Computed values

At the DFT-r2SCAN level, CaC$_4$O$_4$ (calcium squarate) [C2/m] shows a total magnetic moment of 0.00 μB per formula unit.

At the DFT-r2SCAN level, PrCuO2 [R-3m] (remark: 4f moments left out) shows a total magnetic moment of 0.00 μB per formula unit.

At the DFT (LDA) level, Mn$_2$Rh$_4$AlSi [P4/mmm] shows a total magnetic moment of 8.77 μB per formula unit.

According to DFT-r2SCAN, Sc$_2$MoO$_6$ [C2/c] has a total magnetic moment of 0.00 μB per formula unit.

According to r²SCAN+rVV10, NaCaBe$_4$As$_4$ [Cmmm] has a total magnetic moment of 0.00 μB per formula unit.

According to r²SCAN+rVV10, InSCl [P3m1] has a total magnetic moment of 0.00 μB per formula unit.

According to DFT-r2SCAN, Zr$_{14}$OsSb [R-3m] (remark: the magnetic order is undecided) has a total magnetic moment of 0.00 μB per formula unit.

At the r²SCAN+U level, Ba$_2$MnRuO$_6$ [I4/mmm] shows a total magnetic moment of 0.00 μB per formula unit.

According to DFT-r2SCAN, MgTiN2 [I-42d] has a total magnetic moment of 0.00 μB per formula unit.

According to r²SCAN+rVV10, CaZnP$_2$O$_7$ [P2$_1$] has a total magnetic moment of 0.00 μB per formula unit.

At the DFT-r2SCAN level, LuMg$_2$TaO$_6$ [R3] shows a total magnetic moment of 0.00 μB per formula unit.

According to r²SCAN+rVV10, K$_2$Na$_2$InAl$_3$Bi$_4$Sb$_{12}$ [Pm] has a total magnetic moment of 0.00 μB per formula unit.